First-principles data

compound, space group, case, theory, result, observed
zinc-blende AlAs, F-43m, -, r2SCAN meta-GGA, calculated density 3.70 g/cc; E_hull (compound itself excluded from the hull) -626 meV atom⁻¹; atomisation energy per atom 3.86 eV per atom, "density 3.76 g/cm³ (zincblende, calculated from lattice parameter), cohesive energy 4 eV per atom (zincblende)"
Li3Bi, P63/m, -, r2SCAN meta-GGA, calculated density 3.51 g/cc; E_hull (compound itself excluded from the hull) 104 meV atom⁻¹; atomisation energy per atom 2.28 eV per atom, "Li3Bi (cubic, Fm-3m): density 4.98 g/cm³"
monoclinic Hf₃TeSe₂S₃, "Cm, #8", -, r²SCAN+rVV10, calculated density 6.53 g/cc; E_hull (compound itself excluded from the hull) 18 meV atom⁻¹; atomisation energy per atom 5.70 eV per atom, -
Co2Pd2Be3Al, P4/mmm, -, r2SCAN meta-GGA, calculated density 7.59 g/cc; E_hull (compound itself excluded from the hull) 1 meV atom⁻¹; atomisation energy per atom 4.57 eV per atom; DOS at the Fermi level 0.15 per eV per atom, -
BPS4, I-4, -, DFT (PBEsol), calculated density 2.543 g/cc; mean nearest-neighbour distance 1.946 Å; length of lattice vector a 5.283 Å; unit cell dimension c 7.956 Å; mean S-site bond distance (CN = 2) 1.996 Å, "BPS4 (α, orthorhombic, I222): density 2.12 g/cm³ (calculated from measured lattice parameters, X-ray)"
cubic MgTaRh₂, "Fm3̄m, #225", -, DFT (PBE), calculated density 10.97 g/cc; E_hull (compound itself excluded from the hull) -70 meV atom⁻¹; atomisation energy per atom 5.83 eV per atom; DOS at the Fermi level 0.80 per eV per atom, -
CuIr, P4/mmm, -, DFT (PBEsol), calculated density 16.47 g/cc; mean nearest-neighbour distance 2.626 Å; length of lattice vector a 2.644 Å; unit cell dimension c 3.688 Å; mean Cu-site bond distance (CN = 12) 2.632 Å, -
tetragonal Nb₄CoP, "P4/mcc, #124", -, DFT (PBE), calculated density 8.12 g/cc; E_hull (compound itself excluded from the hull) 55 meV atom⁻¹; atomisation energy per atom 6.54 eV per atom; DOS at the Fermi level 0.90 per eV per atom, "density 8.2 g/cm³ (Nb4CoSi type, X-ray density, X-ray diffraction)"
tetragonal CrPt, "P4/mmm, #123", spin-paired calculation, DFT (PBE), calculated density 15.07 g/cc; atomisation energy per atom 4.94 eV per atom; DOS at the Fermi level 1.47 per eV per atom, -
monoclinic NaMn₂O₄, "C2/m, #12", -, r²SCAN+U, calculated density 4.63 g/cc, -
hexagonal CsCoO₃, "P6₃/mmc, #194", -, r²SCAN+U, calculated density 4.77 g/cc; E_hull (compound itself excluded from the hull) 176 meV atom⁻¹; DOS at the Fermi level 0.21 per eV per atom, -
Cs4Br3F2, P-1, -, rev-vdW-DF2, calculated density 4.37 g/cc; E_hull (compound itself excluded from the hull) 113 meV atom⁻¹; DOS at the Fermi level 0.15 per eV per atom, -
LaNi8, R-3m, -, r2SCAN meta-GGA, calculated density 8.59 g/cc; E_hull (compound itself excluded from the hull) 119 meV atom⁻¹; atomisation energy per atom 4.61 eV per atom; DOS at the Fermi level 0.84 per eV per atom, -
CaZrIr4Si4, P4/mmm, -, r2SCAN meta-GGA, calculated density 10.50 g/cc; E_hull (compound itself excluded from the hull) 3 meV atom⁻¹; DOS at the Fermi level 0.21 per eV per atom, -
orthorhombic Ba₂Fe₄AsP₃, "Amm2, #38", -, r2SCAN meta-GGA, calculated density 5.56 g/cc; E_hull (compound itself excluded from the hull) 4 meV atom⁻¹; atomisation energy per atom 4.35 eV per atom; DOS at the Fermi level 0.11 per eV per atom, -
Ti5CuP3, Amm2, -, r2SCAN meta-GGA, calculated density 5.18 g/cc; E_hull (compound itself excluded from the hull) 36 meV atom⁻¹; DOS at the Fermi level 0.46 per eV per atom, -